DFT results

We ran HSE (25% exact exchange in Si, 33% in Ge) defect energies with mass action on silicon–germanium with 10% germanium content, grown at 850 °C and doped with beryllium to 10^20.2 atoms/cm³ and found that its log₁₀ of the valence-band hole concentration in cm⁻³ is 17.88, its log10(compensating charge concentration [cm^-3]) is 14.47 and its chemical-potential supersaturation is 0.678 eV.
When a crystal of WS2 grown under hydrogen at 10^0 bar, anion share 0.75 and a temperature of 1100 °C, with niobium doping of 10^20.7 per cm³ is calculated with VASP (PBEsol) (remark: hydrogen from H2 or its compound with the anion, whichever gives it the lower chemical potential), the log₁₀ of the valence-band hole concentration in cm⁻³ is 20.70 and the chemical-potential supersaturation is -0.162 eV.
We ran VASP (PBEsol with hybrid band edges) on ZnTe, doped with 10^17.45 cm⁻³ As, grown at 700 °C with anion share 0.47 and found that its log₁₀ of the valence-band hole concentration in cm⁻³ is 17.36, its acceptor binding energy is 0.0495 eV, its log10(compensating charge concentration [cm^-3]) is 13.26 and its chemical-potential supersaturation is -0.411 eV.
We ran VASP (PBEsol with hybrid band edges) on ZnTe with 32% MgTe, doped with 10^18 cm⁻³ P, grown at 500 °C with anion share 0.6 and 10^−1 bar of hydrogen, annealed at 450 °C and found that its log₁₀ of the valence-band hole concentration in cm⁻³ is 17.12 and its chemical-potential supersaturation is 0.414 eV.
We ran our DFT code (r2SCAN) on GaSb, doped with 10^18.82 cm⁻³ Cd, grown at 550 °C with anion share 0.6 and found that its log₁₀ of the valence-band hole concentration in cm⁻³ is 18.83, its acceptor binding energy is 0.0120 eV and its chemical-potential supersaturation is -0.457 eV.
When Be-doped BP (10^18 cm⁻³) grown at 1100 °C with an anion share of 1 is calculated with VASP (PBEsol), the log₁₀ of the valence-band hole concentration in cm⁻³ is 17.83, the acceptor binding energy is 0.0710 eV, the log10(compensating charge concentration [cm^-3]) is 15.31 and the chemical-potential supersaturation is -0.234 eV.
When Na-doped SnSe (10^18.8 cm⁻³) grown at 300 °C with an anion share of 1 is calculated with VASP (PBEsol), the log₁₀ of the valence-band hole concentration in cm⁻³ is 19.54 and the chemical-potential supersaturation is -0.319 eV.
When 4H-SiC, doped with 10^20.5 cm⁻³ Al and 10^17.2 cm⁻³ Sn, grown at 2200 °C with anion share 1 and 10^−1 bar of hydrogen is calculated with VASP (PBEsol with hybrid band edges) (remark: hydrogen from H2 or its compound with the anion, whichever gives it the lower chemical potential), the log₁₀ of the valence-band hole concentration in cm⁻³ is 18.20 and the chemical-potential supersaturation is 0.116 eV.